{"formula": "Ba2Bi3InPd4", "sg": "No. 115", "xc": "r²SCAN+rVV10", "states at the Fermi level per eV per atom of its element (Ba 5d)": 0.57, "states at the Fermi level per eV per atom of its element (Pd 4d)": 0.34, "states at the Fermi level per eV per atom of its element (In 5s)": 0.11, "states at the Fermi level per eV per atom of its element (In 5p)": 0.67, "states at the Fermi level per eV per atom of its element (Bi 6s)": 0.046, "states at the Fermi level per eV per atom of its element (Bi 6p)": 0.62}
{"formula": "Nb3V8Sb", "sg": "P3m1", "xc": "r2SCAN", "states at the Fermi level per eV per atom of its element (Nb 4d)": 0.66, "states at the Fermi level per eV per atom of its element (V 3d)": 1.08, "states at the Fermi level per eV per atom of its element (Sb 5s)": 0.037, "states at the Fermi level per eV per atom of its element (Sb 5p)": 0.14}
{"formula": "Cu4La3Zn4", "sg": "No. 71", "xc": "r2SCAN", "states at the Fermi level per eV per atom of its element (La 5d)": 1.27, "states at the Fermi level per eV per atom of its element (La 4f)": 0.14, "states at the Fermi level per eV per atom of its element (Cu 3d)": 0.080, "states at the Fermi level per eV per atom of its element (Zn 3d)": 0.010}
{"formula": "AuNbSe2", "sg": "No. 194", "xc": "r2SCAN", "states at the Fermi level per eV per atom of its element (Au 5d)": 0.011, "states at the Fermi level per eV per atom of its element (Nb 4d)": 0.28, "states at the Fermi level per eV per atom of its element (Se 4p)": 0.027}
{"formula": "Sb3TeY4", "sg": "No. 47", "xc": "r²SCAN+rVV10", "states at the Fermi level per eV per atom of its element (Y 4d)": 0.40, "states at the Fermi level per eV per atom of its element (Sb 5s)": 0.002, "states at the Fermi level per eV per atom of its element (Sb 5p)": 0.071, "states at the Fermi level per eV per atom of its element (Te 5s)": 0.002, "states at the Fermi level per eV per atom of its element (Te 5p)": 0.053}
{"formula": "CGe2ScY3", "sg": "No. 71", "xc": "r2SCAN", "states at the Fermi level per eV per atom of its element (Y 4d)": 0.090, "states at the Fermi level per eV per atom of its element (Sc 3d)": 0.070, "states at the Fermi level per eV per atom of its element (Ge 4s)": 0.002, "states at the Fermi level per eV per atom of its element (Ge 4p)": 0.042, "states at the Fermi level per eV per atom of its element (C 2p)": 0.026}
{"formula": "B2Fe5Ni3Y2", "sg": "No. 183", "xc": "r2SCAN", "states at the Fermi level per eV per atom of its element (Y 4d)": 0.32, "states at the Fermi level per eV per atom of its element (Fe 3d)": 0.35, "states at the Fermi level per eV per atom of its element (Ni 3d)": 0.34, "states at the Fermi level per eV per atom of its element (B 2p)": 0.19}
{"formula": "Ag2In8Sn3", "sg": "C2/m", "xc": "r2SCAN", "states at the Fermi level per eV per atom of its element (Ag 4d)": 0.039, "states at the Fermi level per eV per atom of its element (In 5s)": 0.10, "states at the Fermi level per eV per atom of its element (In 5p)": 0.30, "states at the Fermi level per eV per atom of its element (Sn 5s)": 0.065, "states at the Fermi level per eV per atom of its element (Sn 5p)": 0.35}